Calculated properties

the Sc-Co-Ni-Rh compound Sc4CoNi2Rh in R-3m was studied in DFT (r2SCAN), where its mean Bader charge (Sc) equals 1.50 e, its mean Bader charge (Co) equals -1.38 e, its mean Bader charge (Ni) equals -1.37 e and its mean Bader charge (Rh) equals -1.88 e.

Within DFT (r2SCAN), RbGeON in Pca2_1 is found to have a mean Bader charge (Rb) of 0.84 e, a mean Bader charge (Ge) of 2.20 e, a mean Bader charge (O) of -1.37 e and a mean Bader charge (N) of -1.67 e.

Sb5Se5S2 in C2/m was studied in r2SCAN+rVV10, where its mean Bader charge (Sb) equals 1.03 e, its mean Bader charge (Se) equals -0.69 e and its mean Bader charge (S) equals -0.84 e.

Ba2P7Cl in P2_1/m was studied in r2SCAN+rVV10, where its mean Bader charge (Ba) equals 1.49 e, its mean Bader charge (P) equals -0.31 e and its mean Bader charge (Cl) equals -0.82 e.

Within DFT (r2SCAN), the Sr-Ag-In compound Sr6AgIn3 in P2_1/m is found to have a mean Bader charge (Sr) of 1.19 e, a mean Bader charge (Ag) of -1.94 e and a mean Bader charge (In) of -1.74 e.

Within r2SCAN+rVV10, tin diiodide (SnI2) in C2/m is found to have a mean Bader charge (Sn) of 0.98 e and a mean Bader charge (I) of -0.49 e.

Within DFT (r2SCAN), magnesium titanium oxide (Mg2Ti3O8) in C2/m is found to have a mean Bader charge (Mg) of 1.78 e, a mean Bader charge (Ti) of 2.31 e and a mean Bader charge (O) of -1.31 e.

Within DFT (r2SCAN), yttrium scandium indium carbide (Y2Sc4In3C3) in C2/c is found to have a mean Bader charge (Y) of 1.74 e, a mean Bader charge (Sc) of 1.62 e, a mean Bader charge (In) of -1.06 e and a mean Bader charge (C) of -2.26 e.

iron iridium phosphide (Fe3IrP2) in Pmc2_1 was studied in DFT (r2SCAN), where its mean Bader charge (Fe) equals 0.44 e, its mean Bader charge (Ir) equals -0.31 e and its mean Bader charge (P) equals -0.50 e.

the Cu-Zn-Al compound Cu5ZnAl4 in P4/mmm was studied in DFT (r2SCAN), where its mean Bader charge (Cu) equals -1.26 e, its mean Bader charge (Zn) equals 0.15 e and its mean Bader charge (Al) equals 1.53 e.

strontium platinum silver germanide (Sr2Pt4AgGe3) in P-4m2 was studied in DFT (r2SCAN), where its mean Bader charge (Sr) equals 1.45 e, its mean Bader charge (Pt) equals -0.96 e, its mean Bader charge (Ag) equals -0.03 e and its mean Bader charge (Ge) equals 0.32 e.

the Ca-Ni-Zn compound Ca3Ni4Zn2 in C2/m was studied in DFT (r2SCAN), where its mean Bader charge (Ca) equals 1.31 e, its mean Bader charge (Ni) equals -0.81 e and its mean Bader charge (Zn) equals -0.35 e.